Simulation summary

monoclinic intermetallic Y3Mn4ZnAl (C2/m) was studied in r2SCAN+rVV10, where its cell volume V equals 708.5 Å³ and its number of atoms in the cell equals 36. rhombohedral intermetallic AuCu2Sn4 (R-3m) was studied in DFT (PBEsol), where its cell volume V (hexagonal axes) equals 438.0 Å³, its number of formula units Z equals 3 and its volume per atom equals 20.86 Å³. Within DFT (PBEsol), tetragonal intermetallic Ti2WNi (P4/mmm) is found to have a cell volume V of 57.53 Å³ and a number of formula units Z of 1. BaBiCuS3 (Cmcm) was studied in DFT (r2SCAN), where its cell volume V (24 atoms) equals 578.9 Å³. trigonal Zr3V2NbN6 (zirconium vanadium niobium nitride) (P3m1) was studied in DFT (PBEsol), where its cell volume V (12 atoms) equals 125.4 Å³. inverse Heusler AlCoMn2 (F-43m) was studied in MACE-MPA-0 (machine-learned potential), where its cell volume V equals 187.3 Å³ and its number of atoms in the cell equals 16. tetragonal intermetallic Sr4Zn (I4/m) was studied in PET-MAD-S 1.6 (machine-learned potential), where its cell volume V equals 449.3 Å³ and its number of formula units Z equals 2. Within DFT (PBEsol), tetragonal PbHg4Se5 (lead mercury selenide) (I-4m2) is found to have a cell volume V (20 atoms) of 613.1 Å³ and a volume per atom of 30.65 Å³.